Crystal & Symmetry & Theory & Remark & Net magnetic moment [μB per formula unit] \\
\hline
TiCl$_{3}$ (titanium trichloride) & No. 2 & PBE & - & 1.0 \\
ReFeSi & No. 63 & r2SCAN & - & 0.00 \\
LuIrC & P42/mmc & r2SCAN+rVV10 & - & 0.00 \\
NaFeTi$_{2}$O$_{6}$ & No. 99 & PBE+U & - & 0.00 \\
Fe$_{3}$Co$_{4}$Ni$_{2}$Sn$_{3}$ & No. 164 & LDA & another spin order may be lower & 13.36 \\
FeGa & No. 221 & PBEsol & - & 0.70 \\
MgHfGe$_{3}$O$_{9}$ & No. 148 & r2SCAN & - & 0.00 \\
SrGe$_{2}$ (strontium digermanide) & No. 65 & r2SCAN & - & 0.00 \\
NaLi$_{3}$(SO$_{4}$)$_{2}$ & No. 147 & HSE06 & - & 0.00 \\
SrNiCo2O6 & P-1 & r2SCAN+U & - & 0.00 \\
Ru5Pd2 & R-3m & r2SCAN & - & 0.00 \\
VPtS2Te2 & P2/m & rev-vdW-DF2 & another spin order may be lower & 1.50 \\
InAlO$_{2}$ & No. 166 & HSE06 & - & 0.00 \\
TlBiTe$_{2}$ (thallium bismuth telluride) & No. 166 & vdW-DF-cx & - & 0.00 \\
YMnSb$_{2}$ & No. 129 & r2SCAN & - & 0.00 \\
Ti$_{3}$NbAs$_{5}$ & No. 12 & r2SCAN+rVV10 & - & 0.00 \\
SrAgSb & No. 187 & r2SCAN & - & 0.00 \\
FeCr$_{2}$O$_{4}$ (iron chromite) & No. 227 & PBE & - & 1.00 \\
NiGeS3 & P-31m & HSE06 & another spin order may be lower & 1.0 \\
KPaSe$_{3}$ & No. 221 & r2SCAN+rVV10 & - & 0.00 \\
Ge2HoRu2 & No. 139 & PBEsol & other calculations of this phase find no net moment & 3.70 \\
CsMoCl$_{6}$ & No. 166 & PBEsol & - & 1.00 \\
HfTi2TaO8 & Cmmm & PBE & another spin order may be lower & 0.99 \\
LaScHfO5 & Pnnm & r2SCAN & - & 0.00 \\
FePtRhGe & No. 216 & LDA & another spin order may be lower & 2.95 \\
WTi$_{2}$S$_{6}$ & No. 162 & HSE06 & another spin order may be lower & 2.00 \\
HgGa$_{2}$Se$_{2}$ & No. 166 & optB86b-vdW & - & 0.00 \\
CaTi$_{4}$Sn$_{3}$O$_{12}$ & No. 2 & r2SCAN & - & 0.00 \\
Sr$_{2}$CoGa$_{2}$O$_{7}$ & No. 113 & r2SCAN & - & 0.00 \\
Bi$_{7}$RuO$_{8}$(NO$_{3}$)$_{8}$ & No. 3 & r2SCAN+rVV10 & - & 0.00 \\
Li$_{3}$NbOCl$_{5}$ & No. 65 & r2SCAN+rVV10 & - & 0.00 \\
SiP & P-6c2 & r2SCAN+rVV10 & - & 0.00 \\